{"compound": "tetragonal TiHf₃Te₂", "space_group": "P4mm", "method": "r2SCAN+D4", "unit cell volume (6 atoms) [Å³]": 144.3}
{"compound": "cubic VSrO₃", "method": "revTPSS", "remark": "doubtful", "unit cell volume [Å³]": 57.00, "number of formula units Z": 1, "volume per atom [Å³]": 11.40}